Simulation summary

SrSi6 (Cmcm) was studied in r2SCAN, where its unit cell volume (Z = 4) equals 539.8 Å³. CdZn2Te3 (I-4m2) was studied in Stillinger-Weber (force field), where its unit cell volume equals 361.8 Å³ and its number of atoms in the cell equals 12. Within PBEsol, Nb3VAu2 (P1) is found to have a unit cell volume of 98.83 Å³ and a number of formula units Z of 1. monoclinic benzene (C6H6) was studied in LDA, where its unit cell volume equals 200.0 Å³ and its number of formula units Z equals 2. SrFeCoP2 (I-4m2) was studied in rMS-RPBEl, where its unit cell volume (Z = 2) equals 165.4 Å³. Within r2SCAN, lithium orthoniobate (Li3NbO4) (I-43m) is found to have a unit cell volume (64 atoms) of 592.0 Å³. Within LDA, zinc-blende GaP (F-43m) is found to have a unit cell volume (8 atoms) of 156.3 Å³ and a volume per atom of 19.54 Å³. Within SG4, V2Ru3In (P4/mmm) is found to have a unit cell volume (6 atoms) of 85.28 Å³. Li2CdGeSe2Te2 (C2) was studied in r2SCAN, where its unit cell volume (Z = 2) equals 450.6 Å³. Within r2SCAN+rVV10, Pb3Er8Bi5Te24 (Cm) is found to have a unit cell volume of 2709 Å³ and a number of atoms in the cell of 80. Rb2TaSCl5 (I4mm) was studied in r2SCAN, where its unit cell volume equals 517.3 Å³ and its number of formula units Z equals 2. Sc3Mn3Co10Ni2 (Cm) was studied in r2SCAN, where its unit cell volume equals 465.5 Å³ and its number of atoms in the cell equals 36. Ba4SeS2Te (Pmmm) was studied in MACE-MPA-0 (machine-learned potential), where its unit cell volume equals 298.2 Å³ and its number of formula units Z equals 1. Within r2SCAN, BaAg2SiSe4 (I-42m) is found to have a unit cell volume of 420.6 Å³ and a number of formula units Z of 2. Within PBEsol, InGaTlSb3 (Cc) is found to have a unit cell volume of 794.9 Å³ and a number of atoms in the cell of 24. Nb2N3 (Pnma) was studied in r2SCAN, where its unit cell volume equals 200.4 Å³, its number of formula units Z equals 4 and its volume per atom equals 10.02 Å³.